DFT-PBE gives Dy2O2Te (space group I4/mmm) (on the lattice of Ce2O2Te) a density of electronic states g(E) within roughly 0.2 eV on either side of the Fermi level of 2.664 states/eV per atom, a spin polarization near EF of -93.09 % and a maximum spin magnetic moment on a single atom of 4.718 μ_B.
rSCAN predicts that a nanosheet of CrPI (two layers, turned 180°, P over Cr) has a density of electronic states g(E) within roughly 0.2 eV on either side of the Fermi level of 0.473 states/eV per atom, a spin polarization near EF of 99.95 % and a maximum spin magnetic moment on a single atom of 2.623 μ_B.
DFT-PBEsol gives γ-CuTi-type ZrAg (at 6 GPa) a density of electronic states g(E) within roughly 0.2 eV on either side of the Fermi level of 0.537 states/eV per atom, an average Fermi velocity of 5.173 10⁵ m/s, a Drude plasma energy ħω_p averaged over directions of 4.775 eV, an intraband plasma energy for polarisation parallel to the basal plane of 4.891 eV, an intraband plasma frequency ωp (E ∥ c) of 4.534 eV and a direction-averaged ρλ of 12.24 10⁻¹⁶ Ω m².
LDA (VWN) gives Ni2B (space group I4/mcm) a density of electronic states g(E) within roughly 0.2 eV on either side of the Fermi level of 0.599 states/eV per atom.
DFT-r2SCAN gives B2 ScCu a density of electronic states g(E) within roughly 0.2 eV on either side of the Fermi level of 0.637 states/eV per atom, an average Fermi velocity of 5.423 10⁵ m/s, a Voigt–Reuss–Hill shear modulus of 42.77 GPa, a Young's modulus (Voigt–Reuss–Hill average) of 111.7 GPa, a single-crystal elastic constant C11 of 140.4 GPa and a single-crystal elastic constant C12 of 73.20 GPa.
DFT-PBEsol predicts that RuNi (space group R-3m) has a density of electronic states g(E) within roughly 0.2 eV on either side of the Fermi level of 1.313 states/eV per atom, an average Fermi velocity of 3.711 10⁵ m/s, a Drude plasma energy ħω_p averaged over directions of 7.551 eV, an intraband plasma energy for polarisation parallel to the basal plane of 7.953 eV, an intraband plasma frequency ωp (E ∥ c) of 6.676 eV and a direction-averaged ρλ of 4.598 10⁻¹⁶ Ω m².
DFT-r2SCAN predicts that YAuGe (space group P63mc) (on the lattice of LuAuGe) (remark: doubtful) has a density of electronic states g(E) within roughly 0.2 eV on either side of the Fermi level of 0.107 states/eV per atom.
PBE+D3(BJ) predicts that a nanosheet of Al2PbGeI2 (two layers, parallel, I over Al) has a density of electronic states g(E) within roughly 0.2 eV on either side of the Fermi level of 0.345 states/eV per atom and an interlayer binding energy of the bilayer of 0.275 J m⁻².
DFT-PBEsol predicts that TaW2N3 (space group P-6m2) has a density of electronic states g(E) within roughly 0.2 eV on either side of the Fermi level of 0.409 states/eV per atom, a Voigt–Reuss–Hill shear modulus of 192.7 GPa, a Young's modulus (Voigt–Reuss–Hill average) of 496.3 GPa, a single-crystal elastic constant C11 of 673.3 GPa, a single-crystal elastic constant C12 of 189.6 GPa and a single-crystal elastic constant C13 of 262.7 GPa.
PW91 gives the (110) MnCoNi2B2 surface (space group Fmm2) (7.2 Å film) a density of electronic states g(E) within roughly 0.2 eV on either side of the Fermi level of 0.721 states/eV per atom, a spin polarization near EF of -10.46 % and a maximum spin magnetic moment on a single atom of 3.468 μ_B.
DFT-r2SCAN predicts that AlB2-type NbB2 has a density of electronic states g(E) within roughly 0.2 eV on either side of the Fermi level of 0.322 states/eV per atom and an average Fermi velocity of 8.589 10⁵ m/s.
r2SCAN+D3(BJ) gives the (10-10) face of silver subfluoride (Ag2F) (12.7 Å film) a density of electronic states g(E) within roughly 0.2 eV on either side of the Fermi level of 0.101 states/eV per atom.
WC gives the (001) surface of TiAu2 (space group I4/mmm) (4.2 Å film) a density of electronic states g(E) within roughly 0.2 eV on either side of the Fermi level of 1.300 states/eV per atom, a spin polarization near EF of 7.71 % and a maximum spin magnetic moment on a single atom of 0.322 μ_B.
DFT-PBEsol gives Li2RhAl (space group F-43m) a density of electronic states g(E) within roughly 0.2 eV on either side of the Fermi level of 0.328 states/eV per atom, an average Fermi velocity of 7.808 10⁵ m/s, a Voigt–Reuss–Hill shear modulus of 40.13 GPa, a Young's modulus (Voigt–Reuss–Hill average) of 104.5 GPa, a single-crystal elastic constant C11 of 116.5 GPa and a single-crystal elastic constant C12 of 73.22 GPa.
DFT-r2SCAN gives WRe (space group Pm-3m) a density of electronic states g(E) within roughly 0.2 eV on either side of the Fermi level of 0.809 states/eV per atom, a Drude plasma energy ħω_p averaged over directions of 8.755 eV and a direction-averaged ρλ of 5.112 10⁻¹⁶ Ω m².
AM05 gives Ta2MoN3 (space group P-62m) a density of electronic states g(E) within roughly 0.2 eV on either side of the Fermi level of 0.597 states/eV per atom.
DFT-r2SCAN gives CsCl-type VMn a density of electronic states g(E) within roughly 0.2 eV on either side of the Fermi level of 0.268 states/eV per atom and an average Fermi velocity of 5.846 10⁵ m/s.
LAK gives TeMoO6 (space group P4/mmm) (on the lattice of WMoO6) (remark: doubtful) a density of electronic states g(E) within roughly 0.2 eV on either side of the Fermi level of 0.032 states/eV per atom.
DFT-r2SCAN gives hcp Sc (space group P63/mmc) (at 4.5 GPa) a density of electronic states g(E) within roughly 0.2 eV on either side of the Fermi level of 1.788 states/eV per atom, an average Fermi velocity of 2.548 10⁵ m/s, a Drude plasma energy ħω_p averaged over directions of 4.051 eV, an intraband plasma energy for polarisation parallel to the basal plane of 3.268 eV, an intraband plasma frequency ωp (E ∥ c) of 5.279 eV and a direction-averaged ρλ of 8.703 10⁻¹⁶ Ω m².
When NbC (Fm-3m) is measured, the shear modulus is 182 GPa, the Young's modulus is 580 GPa, the C11 is 620 GPa (rock salt, single crystal) and the C12 is 200 GPa (rock salt, single crystal). DFT-PBE predicts that rock-salt NbC (space group Fm-3m) has a density of electronic states g(E) within roughly 0.2 eV on either side of the Fermi level of 0.371 states/eV per atom, an average Fermi velocity of 8.028 10⁵ m/s, a Voigt–Reuss–Hill shear modulus of 204.9 GPa, a Young's modulus (Voigt–Reuss–Hill average) of 501.8 GPa, a single-crystal elastic constant C11 of 671.8 GPa and a single-crystal elastic constant C12 of 119.3 GPa.
DFT (LDA) gives WTa2 (space group P-3m1) a density of electronic states g(E) within roughly 0.2 eV on either side of the Fermi level of 0.899 states/eV per atom and an average Fermi velocity of 4.998 10⁵ m/s.
DFT-PBE gives Ba2RuTaO6 (space group P4/mmm) a density of electronic states g(E) within roughly 0.2 eV on either side of the Fermi level of 0.285 states/eV per atom, a spin polarization near EF of -35.50 % and a maximum spin magnetic moment on a single atom of 0.580 μ_B.
DFT-PBE gives MgCNi3 (space group Pm-3m) (at 6 GPa) a density of electronic states g(E) within roughly 0.2 eV on either side of the Fermi level of 0.881 states/eV per atom.
DFT-PBE gives D022 NbAl3 (space group I4/mmm) a density of electronic states g(E) within roughly 0.2 eV on either side of the Fermi level of 0.135 states/eV per atom.